First-principles data

| crystal | space group | theory | result |
|---|---|---|---|
| Zr3N4 | R-3m | DFT (r2SCAN) | 298 K rms displacement ⟨u_c²⟩^(1/2) of zirconium atoms 0.068 Å; Zr RMS displacement ⊥ c at 298 K 0.070 Å; 298 K rms displacement ⟨u_c²⟩^(1/2) of nitrogen atoms 0.073 Å; N RMS displacement ⊥ c at 298 K 0.074 Å |
| Rb2NaVOF5 | I4mm | r2SCAN+U | 298 K rms displacement ⟨u_c²⟩^(1/2) of rubidium atoms 0.116 Å; Rb RMS displacement ⊥ c at 298 K 0.115 Å; 298 K rms displacement ⟨u_c²⟩^(1/2) of sodium atoms 0.106 Å; Na RMS displacement ⊥ c at 298 K 0.104 Å; 298 K rms displacement ⟨u_c²⟩^(1/2) of vanadium atoms 0.084 Å; V RMS displacement ⊥ c at 298 K 0.082 Å |
| copper zinc tin oxide CuZnSnO4 | Imma | DFT (r2SCAN) | u_rms(Cu) along a at 298 K 0.072 Å; √⟨u_b²⟩ of Cu at 298 K 0.069 Å; 298 K rms displacement ⟨u_c²⟩^(1/2) of copper atoms 0.083 Å; u_rms(Zn) along a at 298 K 0.076 Å; √⟨u_b²⟩ of Zn at 298 K 0.079 Å; 298 K rms displacement ⟨u_c²⟩^(1/2) of zinc atoms 0.078 Å |
| rhodium(IV) oxide | P4_2/mnm | DFT (r2SCAN) | 298 K rms displacement ⟨u_c²⟩^(1/2) of rhodium atoms 0.043 Å; Rh RMS displacement ⊥ c at 298 K 0.047 Å; 298 K rms displacement ⟨u_c²⟩^(1/2) of oxygen atoms 0.057 Å; O RMS displacement ⊥ c at 298 K 0.071 Å |
| magnesium ruthenium oxide MgRuO4 | P2/c | DFT (r2SCAN) | u_rms(O) along a at 298 K 0.080 Å; √⟨u_b²⟩ of O at 298 K 0.079 Å; 298 K rms displacement ⟨u_c²⟩^(1/2) of oxygen atoms 0.075 Å |
| copper gold sulfide CuAuS | Cmcm | DFT (r2SCAN) | u_rms(Cu) along a at 298 K 0.140 Å; √⟨u_b²⟩ of Cu at 298 K 0.196 Å; 298 K rms displacement ⟨u_c²⟩^(1/2) of copper atoms 0.189 Å; u_rms(Au) along a at 298 K 0.144 Å; √⟨u_b²⟩ of Au at 298 K 0.173 Å; 298 K rms displacement ⟨u_c²⟩^(1/2) of gold atoms 0.157 Å |
| calcium gallium molybdenum oxide Ca2GaMoO6 | P2_1/c | r2SCAN+U | u_rms(Ca) along a at 298 K 0.083 Å; √⟨u_b²⟩ of Ca at 298 K 0.081 Å; 298 K rms displacement ⟨u_c²⟩^(1/2) of calcium atoms 0.082 Å; u_rms(Ga) along a at 298 K 0.065 Å; √⟨u_b²⟩ of Ga at 298 K 0.061 Å; 298 K rms displacement ⟨u_c²⟩^(1/2) of gallium atoms 0.062 Å |
| cesium gallium selenide Cs3GaSe3 | P2_1/c | r2SCAN+rVV10 | u_rms(Se) along a at 298 K 0.158 Å; √⟨u_b²⟩ of Se at 298 K 0.165 Å; 298 K rms displacement ⟨u_c²⟩^(1/2) of selenium atoms 0.153 Å |